First-principles data

r2SCAN+rVV10 gives Si0.228B0.494N0.278:H glass (21 at.% H, 2.018 g/cc) (remark: a learned potential made the glass) a tensile modulus of 118.063 GPa, a mean number of nearest neighbours of 3.973, a mean bond distance of 1.764 Å, an E_form of -0.366 eV per atom and a hydrostatic pressure P of 0.133 GPa.
r2SCAN+rVV10 predicts that SiB0.085N0.61 glass (2.596 g/cc) (remark: a learned potential made the glass) has a tensile modulus of 166 GPa, a mean number of nearest neighbours of 3.60, a mean bond distance of 1.970 Å, an E_form of -0.513 eV per atom and a hydrostatic pressure P of -0.76 GPa.
r2SCAN+rVV10 gives Si0.194C0.806:H glass (28 at.% H, 1.901 g/cc) (remark: a learned potential made the glass) a tensile modulus of 124.791 GPa, a mean number of nearest neighbours of 3.417, a mean bond distance of 1.669 Å, an E_form of 0.250 eV per atom and a hydrostatic pressure P of -0.414 GPa.